First-principles data

Calculations on Cu3MnO6 (Cmmm) with r2SCAN+U yield a magnetic moment of 0.1 μB/formula unit.